First-principles data

At the r2SCAN meta-GGA level, D022 NbGa₃ shows an E_form of -0.35 eV/atom.